## La2Co2Al2C in C2/m
r²SCAN results
average partial charge on lanthanum by Bader partitioning: 1.45 e
average partial charge on cobalt by Bader partitioning: -1.40 e
average partial charge on aluminum by Bader partitioning: 0.58 e
average partial charge on carbon by Bader partitioning: -1.25 e

## Ir2WTa in #51
r²SCAN results
average partial charge on tantalum by Bader partitioning: 1.42 e
average partial charge on tungsten by Bader partitioning: 0.80 e
average partial charge on iridium by Bader partitioning: -1.11 e

## PuRbGeSe3 in #11
r2SCAN+rVV10 results
average partial charge on rubidium by Bader partitioning: 0.81 e
average partial charge on plutonium by Bader partitioning: 1.72 e
average partial charge on germanium by Bader partitioning: 0.57 e
average partial charge on selenium by Bader partitioning: -1.03 e

## PbAg4P10 in #160
r²SCAN results
average partial charge on silver by Bader partitioning: 0.16 e
average partial charge on lead by Bader partitioning: 0.71 e
average partial charge on phosphorus by Bader partitioning: -0.14 e

## In6Cu6La in #71
r²SCAN results
average partial charge on lanthanum by Bader partitioning: 1.32 e
average partial charge on copper by Bader partitioning: -0.25 e
average partial charge on indium by Bader partitioning: 0.03 e

## HfTiRh2Sb2 in Pm
r²SCAN results
average partial charge on hafnium by Bader partitioning: 1.71 e
average partial charge on titanium by Bader partitioning: 1.47 e
average partial charge on rhodium by Bader partitioning: -1.36 e
average partial charge on antimony by Bader partitioning: -0.24 e

## Cs3Sn2I9 in P-3m1
r2SCAN+rVV10 results
average partial charge on cesium by Bader partitioning: 0.85 e
average partial charge on tin by Bader partitioning: 1.10 e
average partial charge on iodine by Bader partitioning: -0.53 e

## K2RuW3O12 in R-3m
r²SCAN results
average partial charge on potassium by Bader partitioning: 0.93 e
average partial charge on ruthenium by Bader partitioning: 2.04 e
average partial charge on tungsten by Bader partitioning: 3.17 e
average partial charge on oxygen by Bader partitioning: -1.12 e

## orthorhombic-I ZrO2
r²SCAN results
average partial charge on zirconium by Bader partitioning: 2.69 e
average partial charge on oxygen by Bader partitioning: -1.34 e

## TiNbCu4 in Immm
r²SCAN results
average partial charge on titanium by Bader partitioning: 1.24 e
average partial charge on niobium by Bader partitioning: 0.78 e
average partial charge on copper by Bader partitioning: -0.50 e

## YNiZnGa2 in I-4m2
r²SCAN results
average partial charge on yttrium by Bader partitioning: 1.71 e
average partial charge on nickel by Bader partitioning: -0.55 e
average partial charge on zinc by Bader partitioning: -0.17 e
average partial charge on gallium by Bader partitioning: -0.49 e

## Cs3AgHg2Cl8 in P-3m1
r2SCAN+rVV10 results
average partial charge on cesium by Bader partitioning: 0.88 e
average partial charge on silver by Bader partitioning: 0.66 e
average partial charge on mercury by Bader partitioning: 0.85 e
average partial charge on chlorine by Bader partitioning: -0.63 e